According to SevenNet-0 (machine-learned potential), monoclinic ZrO2 (P21/c) has a volume of the conventional unit cell of 146.6 Å³ and a number of formula units Z of 4.
According to rev-vdW-DF2, Bi₂SeTe₂ (#160) has a volume of the conventional unit cell (hexagonal axes, 30 atoms) of 981.0 Å³.
According to DFT (PBEsol), GeHfSiO₆ (#1) has a volume of the conventional unit cell of 142.9 Å³ and a number of atoms in the cell of 9.
According to DFT (PBEsol), TiNb₂Mo₆ (#162) has a volume of the conventional unit cell (9 atoms) of 141.7 Å³.
According to MACE-MPA-0 (machine-learned potential), Nb₄ZnC₂P (#187) has a volume of the conventional unit cell of 114.8 Å³ and a number of formula units Z of 1.
According to DFT (r2SCAN), Ba₂Au₂Ga (#12) has a volume of the conventional unit cell (20 atoms) of 619.6 Å³.
According to DFT (PBE), BaZrTe₃ (#194) has a volume of the conventional unit cell (10 atoms) of 349.5 Å³.
According to r2SCAN+rVV10, MoV₂S₆ (#148) has a volume of the conventional unit cell (hexagonal axes) of 469.2 Å³ and a number of atoms in the cell of 27.
According to WC, Cs2ScCl5 (P4/mmm) has a volume of the conventional unit cell (8 atoms) of 274.1 Å³.
According to r2SCAN+U, neodymium iron garnet (Nd₃Fe₅O₁₂) has a volume of the conventional unit cell (160 atoms) of 2021 Å³ and a volume per atom of 12.63 Å³.
According to r2SCAN+D3(BJ), HfS₃ (#11) has a volume of the conventional unit cell (Z = 2) of 161.8 Å³ and a volume per atom of 20.23 Å³.
At the SevenNet-0+D3(BJ) (machine-learned potential) level, tetragonal LaOBiS₂ shows a volume of the conventional unit cell (10 atoms) of 224.0 Å³ and a volume per atom of 22.40 Å³.
According to DFT (PBEsol), MgSnO₃ (#62) has a volume of the conventional unit cell (Z = 4) of 220.8 Å³ and a volume per atom of 11.04 Å³.
According to OFR2, Ga₃Al₅N₇P (#156) has a volume of the conventional unit cell of 187.6 Å³, a number of formula units Z of 1 and a volume per atom of 11.72 Å³.
According to DFT-LDA, fluorite-type CoSi₂ has a volume of the conventional unit cell (12 atoms) of 147.7 Å³.
According to DFT (r2SCAN), ScAgHfS₄ (#74) has a volume of the conventional unit cell of 611.1 Å³, a number of formula units Z of 4 and a volume per atom of 21.82 Å³.
According to DFT (r2SCAN), SrZn₂O₃ (#71) has a volume of the conventional unit cell of 148.0 Å³ and a number of atoms in the cell of 12.
According to r2SCAN+rVV10, LiTlAgInS₄ (#82) has a volume of the conventional unit cell (16 atoms) of 380.6 Å³.
According to r2SCAN+rVV10, TlYTe2 (R-3m) has a volume of the conventional unit cell (hexagonal axes, 12 atoms) of 409.3 Å³.
According to PET-OMat-S (machine-learned potential), Pb (I41/amd) has a volume of the conventional unit cell (4 atoms) of 132.9 Å³.
At the DFT (r2SCAN) level, ordered ZnHf₀.₅Zr₀.₅O₃ (#225) shows a volume of the conventional unit cell of 537.3 Å³ and a number of atoms in the cell of 40.
According to DFT (r2SCAN), Pd₃Tl (#225) has a volume of the conventional unit cell (Z = 4) of 265.4 Å³ and a volume per atom of 16.59 Å³.
At the DFT (PBEsol) level, Cr₃Pt₃Au₂ (#65) (remark: not the ground state) shows a volume of the conventional unit cell (16 atoms) of 239.3 Å³ and a volume per atom of 14.96 Å³.
According to DFT (r2SCAN), Hf₂TiC₃ (#164) has a volume of the conventional unit cell of 70.38 Å³ and a number of atoms in the cell of 6.